[DFT (r2SCAN)] (111) Heusler Ni2ZrSn surface, top layer Ni, then Sn: work function = 4.1 eV
[DFT (r2SCAN)] (10-10) Zr5CSb3 surface (P63/mcm): work function = 4.2 eV